* W4Sb2Se11 (space group P1), element: Sb: r2SCAN, with a core hole mean Sb 3d5/2 BE (with core hole) 528.79 eV, largest Sb 3d5/2 core-level shift between any two sites 0.04 eV